Computed values

CaPdIn (space group Pnma) was studied in r2SCAN, where its net moment equals 0.00 μB/formula unit. Within r2SCAN+U, Li2CuNiF6 (space group P2_1/c) is found to have a total magnetic moment of 0.00 μB/formula unit. D019 MoCo3 (space group P63/mmc) was studied in PBE (remark: other calculations of this phase find no net moment), where its net moment per formula unit equals 0.92 μB. K2HgNiF6 (space group Fm-3m) was studied in r2SCAN, where its total magnetic moment per formula unit equals 0.00 μ_B. Nb3Al2 (space group P4/mbm) was studied in r2SCAN, where its magnetic moment equals 0.00 μB/formula unit. Within r2SCAN, V2Fe3Ni4 (space group C2/m) (remark: doubtful) is found to have a total magnetic moment of 6.44 μB/formula unit. GeNb2Mo2S8 (space group P2_1/c) was studied in r2SCAN+rVV10, where its total magnetic moment per formula unit equals 0.00 μB. KBCl4 (space group Cmcm) was studied in r2SCAN+rVV10, where its total magnetic moment equals 0.00 μB/formula unit. Within r2SCAN+U, FeTi2O2(PO4)2 (space group P2_1/c) is found to have a magnetic moment per formula unit of 4.00 μB. Al3RhCo4Ir4 (space group P2/m) was studied in r2SCAN (remark: another spin order may be lower), where its total magnetic moment per formula unit equals 10.14 μ_B. RbMn2AsPo (space group I4mm) was studied in r2SCAN, where its magnetic moment equals 0.00 μB per formula unit. KSrAl5Ge (space group P4/nmm) was studied in r2SCAN+rVV10, where its total magnetic moment per formula unit equals 0.00 μ_B. In3WO7 (space group Cmcm) was studied in HSE06 (remark: the magnetic order is undecided), where its total magnetic moment per formula unit equals 0.00 μ_B. Ni4SnSiO8 (space group F-43m) was studied in LDA (remark: another spin order may be lower), where its total magnetic moment equals 8.00 μB per formula unit. Within r2SCAN, TlScTe2 (space group R-3m) is found to have a total magnetic moment of 0.00 μB per formula unit. Rb2FeSe2 (space group Ibam) was studied in HISS (remark: doubtful: it relaxed to a cell whose proportions differ from the given one's by over 8%; other calculations of this phase find no net moment), where its total magnetic moment equals 4.0 μB per formula unit. Within r2SCAN, HfZr2VN4 (space group Cm) is found to have a magnetic moment of 0.00 μB per formula unit. TiCo2Cu (space group Fm-3m) was studied in r2SCAN, where its net magnetic moment equals 0.00 μB per formula unit. NiAlF6 (space group R-3) was studied in optB88-vdW (remark: other calculations of this phase find no net moment), where its total spin moment equals 1.03 μB/formula unit. Within r2SCAN, Ta2BN (space group Cmcm) is found to have a total magnetic moment per formula unit of 0.00 μB. K5LaBi4Te10 (space group C2/m) was studied in r2SCAN+rVV10, where its net moment equals 0.00 μB/formula unit. Sc2MgPo2Te2 (space group R-3m) was studied in r2SCAN+rVV10, where its net moment per formula unit equals 0.00 μB. Within r2SCAN+rVV10, TlPtAuS2 (space group Pnma) is found to have a magnetic moment of 0.00 μB/formula unit. Within r2SCAN+D4, SbSICl8 (space group C2/m) is found to have a magnetic moment per formula unit of 0.00 μB. Within r2SCAN+rVV10, TiAl3-type VPt3 (remark: not the ground state) is found to have a total spin moment of 1.05 μB/formula unit. Within r2SCAN+rVV10, wittichenite BiCu3S3 is found to have a total magnetic moment per formula unit of 0.00 μ_B. Ti2Pt2PbSn (space group P-4m2) was studied in r2SCAN+rVV10, where its magnetic moment equals 0.00 μB per formula unit. La3Ti4O12 (space group Amm2) was studied in r2SCAN, where its total spin moment equals 0.00 μB/formula unit. Ca3Ni4Cr(SO4)8 (space group P-1) was studied in r2SCAN+U (remark: the magnetic order is undecided), where its net moment equals 4.00 μB/formula unit. CoI2O6 (space group P2_1) was studied in HSE06, where its total magnetic moment per formula unit equals 3.00 μ_B. Within HSE06, Li4NbCo3O8 (space group R-3m) (remark: another spin order may be lower) is found to have a net magnetic moment of 10.00 μB/formula unit. NaBi2H2I (space group P-3m1) was studied in r2SCAN, where its total spin moment per formula unit equals 0.00 μB.